DFT results

Crystal & Space group & Case & Functional & Result \\
\hline
NiSc$_2$B$_4$O$_{10}$ & P2$_1$/c & - & r2SCAN+U & hole mass (at 4° from [101]) 3.1 m_e; hole mass (along b) 7.6 m_e; hole mass (at 29° from a) 9.2 m_e \\
Zr-Au-Al-Ga compound Zr$_4$Au$_4$AlGa$_3$ & P$\bar{4}$3m & +2% uniaxial strain along [001] & DFT-PBEsol & calculated band gap 0.47 eV \\
C4H7O2N & P21 & - & r2SCAN+rVV10 & nearest neighbours (H–N) 1.04 Å; nearest neighbours (C–H) 1.09 Å; nearest neighbours (C–O) 1.26 Å \\
Y4AuTeSe2 & P2/m & - & r2SCAN+rVV10 & volume 25.6 Å³/atom \\
alunite (KAl$_3$(SO$_4$)$_2$(OH)$_6$) & - & - & SCAN & elastic constant C33 79.1 GPa; elastic constant C44 46.7 GPa; elastic constant C66 71.2 GPa \\
cerium hafnium oxide (CeHf$_3$O$_8$) & P$\bar{1}$ & substitutional nitrogen on the oxygen site ($\mathrm{N_{O}}$), site 2i at 0.01 0.48 0.12 & r2SCAN with HSE06 band edges & zero phonon line (electron capture at charge 0) 2.42 eV \\
ordered Ba$_{0.5}$Sr$_{0.5}$Pd$_2$ & F$\bar{4}$3m & - & DFT-r2SCAN & states at the Fermi level 0.26 per eV per atom \\
Sc-Rh-Pt-Ga compound ScRhPtGa & I$\bar{4}$m2 & - & DFT-r2SCAN & states at the Fermi level 0.24 per eV per atom \\